We ran r2SCAN+rVV10 shifted to the HSE06 gap on Cs3AsO3S (P21/m) and found that its refractive index at long wavelengths is 1.79, its electronic permittivity is 3.21, its refractive index at 589 nm is 1.82, its birefringence at long wavelengths is 0.084, its birefringence at 589 nm is 0.097 and its Abbe number is 35. We ran r2SCAN with HSE06 band edges on the point defect H_i in copper aluminium disulphide (P-4m2) (at the defect's most favorable μ limit) and found that its formation energy with Fermi level at valence band top (charge +1) is 1.00 eV and its formation energy with Fermi level at valence band top (charge -1) is 3.20 eV. We ran DFT (r2SCAN) on Cs2K4Cu2O5 (C2/m) and found that its electron mass (along [101]) is 5.3 m_e. When Au6ZnAl (P-6m2) is calculated with DFT (r2SCAN), the interband ε2 (0.5 eV) is 83, the interband ε2 (0.75 eV) is 52, the interband ε2 (1 eV) is 29, the interband ε2 (1.25 eV) is 11, the interband ε2 (1.5 eV) is 9.1 and the interband ε2 (2 eV) is 5.2. We ran r2SCAN+rVV10 on the YAg (110)/strontium metavanadate (101) interface (remark: this method failed a lab check: work of separation) and found that its work of separation is 2.74 J/m². We ran DFT (r2SCAN) on Y4GaCBi (Cmcm) and found that its colour CIELAB (L*) is 70, its colour CIELAB (a*) is 5, its colour CIELAB (b*) is 1 and its colour CIELAB (C*) is 5. We ran DFT (r2SCAN) on LaCu3Ga2 (Cmmm) and found that its elastic constant (C44) is 64.8 GPa, its elastic constant (C55) is 49.8 GPa and its elastic constant (C66) is 43.3 GPa. When usovite-type Ba2CaCuCr2F14 is calculated with r2SCAN+U, the energy above hull is 0.0 meV/atom and the density is 4.60 g/cm³. We ran DFT (r2SCAN) on MgBeSn2P4 (I-4) and found that its largest longitudinal e is 0.04 C/m², its largest longitudinal d is 0.5 pC/N, its largest shear d is 1.2 pC/N, its size of hydrostatic d is 0.0 pC/N, its largest longitudinal g is 5.0 mV m/N and its largest thickness coupling k2 is 0.0 %. We ran DFT (r2SCAN) on a (231)-oriented surface of LiPd4 (I4/m) and found that its work function is 4.41 eV. When LiTl3Ga2I6 (C2/m) is calculated with r2SCAN+rVV10, the volume is 36.6 Å³/atom. When a disilicon dinitride oxide (110)/gallium phosphide (110) heterostructure is calculated with r2SCAN+rVV10 with HSE06 band edges, the valence offset (film less substrate) is -1.96 eV and the conduction offset (film less substrate) is 2.48 eV. When half-Heusler ZrCoBi is calculated with DSH+SOC, the computed smallest direct gap is 1.456 eV. We ran DFT (r2SCAN) on ThRh2B2C (I4/mmm) and found that its nearest neighbours (B–C) is 1.52 Å, its nearest neighbours (Rh–B) is 2.19 Å and its nearest neighbours (Th–C) is 2.73 Å. When the point defect V_Ag in Ag3NbSe2S2 (Cmm2) (Wyckoff position 4c at (0.25, 0.25, 0.5), growth conditions giving the defect its lowest formation energy) is calculated with r2SCAN+rVV10 with HSE06 band edges (remark: further charges may be stable), the formation energy with Fermi level in mid gap is 0.21 eV. When Ti2BN (I41/amd) is calculated with DFT (r2SCAN), the energy of formation is -1.44 eV/atom. When a (001)-oriented surface of Ni5B3 (I4/mcm) (NM calculation) is calculated with DFT (r2SCAN), the surface energy is 2.28 J/m2. We ran DFT (r2SCAN) on HfZr3C3N (R3m) and found that its interband ε2 (0.5 eV) is 30, its interband ε2 (0.75 eV) is 19, its interband ε2 (1 eV) is 10, its interband ε2 (1.25 eV) is 9.5, its interband ε2 (1.5 eV) is 7.5 and its interband ε2 (2 eV) is 6.5. When a nearest-neighbor H_i–H_i pair in wurtzite zinc monoxide (P63mc) is calculated with hybrid DFT (HSE06), the binding energy (positive if they attract) (H_i(+1) + H_i(+1) → H_i–H_i(+2)) is -0.29 eV and the binding energy (positive if they attract) (H_i(+1) + H_i(+1) + 2 e⁻ → H_i–H_i(0)) is 0.05 eV. When Sr4SbNTe (Cmcm) is calculated with r2SCAN+rVV10, the quadrupole coupling size (N) is 1.05 MHz, the highest NQR line (N) is 0.802 MHz, the field gradient Vzz (Te) is -5.52 ×10²¹ V/m² and the field gradient's asymmetry (Te) is 0.15. We ran r2SCAN+U on NaMgNpBr6 (P-31c) and found that its quadrupole coupling size (Mg) is 0.095 MHz, its highest NQR line (Mg) is 0.028 MHz, its field gradient Vzz (Br) is -11.8 ×10²¹ V/m², its field gradient's asymmetry (Br) is 0.36, its quadrupole coupling size (Br) is 88.1 MHz and its highest NQR line (Br) is 45.0 MHz. When LuGaNb2O8 (Cm) is calculated with DFT (r2SCAN), the highest zone-centre vibration of the computed cell is 899.5 cm⁻¹ and the energy of mixing from GaNbO4 and LuNbO4 in the C2/m structure is 41.70 meV/atom. When KOF (I4mm) is calculated with r2SCAN+rVV10, the bulk modulus is 30 GPa. We ran DFT (r2SCAN) on Y4C2TeS (P-6m2) and found that its resistivity times mean free path along worst axis is 483 ×10⁻¹⁶ Ω m². When an InGaO3 (11-20)/indium nitride (11-20) heterostructure is calculated with r2SCAN+rVV10 with HSE06 band edges, the valence offset (film less substrate) is -1.38 eV and the conduction offset (film less substrate) is 1.23 eV. When SnP3O9 (P312) is calculated with DFT (r2SCAN), the electrons per atom (filled shells, Sn 5s) is 1.2, the band centre from the valence band top (filled shells, Sn 5s) is -4.09 eV, the electrons per atom (filled shells, Sn 5p) is 0.8, the band centre from the valence band top (filled shells, Sn 5p) is -6.24 eV, the electrons per atom (filled shells, P 3p) is 1.1 and the band centre from the valence band top (filled shells, P 3p) is -6.88 eV. We ran hybrid DFT (HSE06) on ilmenite-type ZnTiO3 (R-3) and found that its volume is 10.3 Å³/atom. We ran DFT (r2SCAN) on Sr3InGaSi2 (Imm2) and found that its states at the Fermi level per eV per atom of its element (Sr 4d) is 0.33, its states at the Fermi level per eV per atom of its element (In 5s) is 0.035, its states at the Fermi level per eV per atom of its element (In 5p) is 0.20, its states at the Fermi level per eV per atom of its element (Ga 4s) is 0.036, its states at the Fermi level per eV per atom of its element (Ga 4p) is 0.21 and its states at the Fermi level per eV per atom of its element (Si 3p) is 0.15. When Pr3OsO7 (Cmcm) is calculated with DFT (r2SCAN), the bulk over shear modulus is 1.90, the longitudinal sound speed is 5.51 km/s, the transverse sound speed is 3.06 km/s, the mean sound speed is 3.41 km/s, the Debye temperature is 418 K and the minimum lattice thermal conductivity is 1.1 W/(m K). We ran PBEsol+DMFT on CrGa2O4 (P-3m1) and found that its largest lasting moment of a d shell in the paramagnet is 3.002 μB and its largest instantaneous moment of a d shell is 3.108 μB. When BaAgPdF6 (P1) is calculated with DFT (r2SCAN), the Neel temperature is 3.3 K, the mean field temperature is 5.2 K, the Curie Weiss temperature is -4.9 K, the magnon bandwidth is 2.8 meV, the fastest magnon speed is 2.1 km/s and the slowest magnon speed is 0.44 km/s. We ran DFT (r2SCAN) on MgCuSn2P4 (I-4) and found that its energy of formation is -0.19 eV/atom.